DFT results

compound  symmetry  method  ΔE_hull [meV atom⁻¹]  crystal binding energy relative to isolated atoms [eV atom⁻¹]  calculated density [g/cm³]  ΔHf (incl. SOC) [eV atom⁻¹]
CuTlKCl3  Cmcm  r²SCAN+rVV10  10  3.27  4.55  -1.349